Within r²SCAN+rVV10, SmBe2ScS5 [Cmc21] is found to have a unit cell volume of 659.9 Å³ and a number of formula units Z of 4.

CdS [Imm2] was studied in r²SCAN+rVV10, where its unit cell volume (76 atoms) equals 2088 Å³.

Within r²SCAN+rVV10, C6O3N6 [P63/m] is found to have a volume of the unit cell (Z = 2) of 379.2 Å³.

SnSb2O7 [Pnna] was studied in r²SCAN+rVV10, where its volume of the unit cell equals 465.2 Å³ and its number of formula units Z equals 4.

Within r²SCAN+U, Co2PaOsO8 [Cmmm] is found to have a conventional cell volume of 281.5 Å³, a number of atoms in the cell of 24 and a volume per atom of 11.73 Å³.

Within vdW-DF-cx, ErAsTe [Pnma] is found to have a conventional cell volume of 287.4 Å³, a number of formula units Z of 4 and a volume per atom of 23.95 Å³.

Cu8Ag3 [C2/m] was studied in r2SCAN meta-GGA, where its cell volume equals 288.6 Å³ and its number of formula units Z equals 2.

Al3BP3Sb [P3m1] was studied in HSE06 hybrid DFT, where its cell volume V (8 atoms) equals 161.2 Å³.

Within DFT (PBEsol), Mo3Rh2Co [P-6m2] is found to have a unit-cell volume of 82.80 Å³ and a number of formula units Z of 1.

vacancy-ordered double perovskite Cs2HfBr6 [Fm-3m] was studied in r²SCAN+rVV10, where its volume of the unit cell equals 1250 Å³ and its number of atoms in the cell equals 36.

Within PET-MAD-S 1.6 (machine-learned potential), Cs2HfBrI5 [I4mm] is found to have a volume of the conventional unit cell of 783.5 Å³ and a number of atoms in the cell of 18.

BaZnO2 [P3121] was studied in r2SCAN meta-GGA, where its conventional cell volume equals 201.5 Å³ and its number of formula units Z equals 3.

Within DFT (PBEsol), In3Ga3NAs5 [Pmm2] is found to have a volume of the unit cell of 275.6 Å³ and a number of atoms in the cell of 12.

AuLi3 [Pm-3m] was studied in DFT (PBEsol), where its unit cell volume (Z = 1) equals 60.51 Å³ and its volume per atom equals 15.13 Å³.

Within r2SCAN meta-GGA, Cs2DyNp3O12 [R-3m] is found to have a unit cell volume (hexagonal axes) of 1018 Å³ and a number of formula units Z of 3.

YbNi2Si2 [Fmmm] was studied in r2SCAN meta-GGA, where its unit cell volume equals 296.5 Å³, its number of formula units Z equals 4 and its volume per atom equals 14.83 Å³.

GeOsSe [Pmn21] was studied in r²SCAN+rVV10, where its cell volume V equals 103.6 Å³ and its number of formula units Z equals 2.

Within PET-MAD-S 1.6 (machine-learned potential), Ba3MgN [Pm-3m] is found to have a unit cell volume of 175.9 Å³ and a number of formula units Z of 1.

ordered CdSe0.5S0.5 [Ima2] was studied in Stillinger-Weber (force field), where its conventional cell volume (32 atoms) equals 839.4 Å³.

Within HISS, Fe7Pd [R-3m] is found to have a cell volume V (hexagonal axes, Z = 3) of 313.7 Å³.

Within r²SCAN+D4, HfMo2O8 [P-3m1] is found to have a unit cell volume of 175.8 Å³, a number of atoms in the cell of 11 and a volume per atom of 15.98 Å³.

ordered AlP0.875As0.125 [R3] was studied in DFT (PBEsol), where its cell volume V (hexagonal axes) equals 907.8 Å³ and its number of atoms in the cell equals 48.

CaSiN2 [Pbca] was studied in DFT (PBEsol), where its cell volume V equals 767.4 Å³, its number of formula units Z equals 16 and its volume per atom equals 11.99 Å³.

BaCoO3 [Cmcm] was studied in r2SCAN meta-GGA, where its unit cell volume equals 301.2 Å³, its number of formula units Z equals 4 and its volume per atom equals 15.06 Å³.

LiSbSe2 [Cm] was studied in DFT (PBE), where its unit cell volume (Z = 2) equals 195.8 Å³.

Within DFT (PBEsol), Ba2SrSi6 [P-3m1] is found to have a unit cell volume of 214.9 Å³ and a number of formula units Z of 1.

Hf2PtS2Te4 [Cm] was studied in r²SCAN+D3(BJ), where its unit cell volume (Z = 2) equals 488.9 Å³ and its volume per atom equals 27.16 Å³.

Within r²SCAN+rVV10, KIn3Cl4 [P21/m] is found to have a volume of the unit cell (16 atoms) of 465.8 Å³ and a volume per atom of 29.11 Å³.

Within SevenNet-0+D3(BJ) (machine-learned potential), ZnSnO2 [I4mm] is found to have a unit-cell volume (Z = 2) of 128.3 Å³.

BiSiTe3 [R-3] was studied in r²SCAN+D4, where its unit cell volume (hexagonal axes, 30 atoms) equals 1021 Å³.

Within r2SCAN meta-GGA, CoPdSi [P4/nmm] is found to have a unit cell volume of 75.18 Å³, a number of atoms in the cell of 6 and a volume per atom of 12.53 Å³.

Within DFT (PBEsol), brannerite-type ZnV2O6 is found to have a cell volume (18 atoms) of 196.5 Å³.